DFT results

With DFT-r2SCAN, we obtain for BiScO4 [Cmmm, orthorhombic] a constant-volume specific heat (Cv, 298 K) of 0.366 kJ/(kg K). With r2SCAN+rVV10, we obtain for ScH2Br [R-3m] a constant-volume specific heat (Cv, 298 K) of 0.451 kJ/(kg K). With r2SCAN+U+rVV10, we obtain for CdCl2-type CoCl2 a constant-volume specific heat (Cv, 298 K) of 0.536 kJ/(kg K). Calculations on LiNb3O8 [Cm] with DFT-r2SCAN yield a constant-volume specific heat (Cv, 298 K) of 0.545 kJ/(kg K). With r2SCAN+rVV10, we obtain for AgGe2AsSe6 [C2/c, monoclinic] a constant-volume specific heat (Cv, 298 K) of 0.296 kJ/(kg K). With r2SCAN+rVV10, we obtain for Cs3SbS4 [Pnma, orthorhombic] a constant-volume specific heat (Cv, 298 K) of 0.290 kJ/(kg K).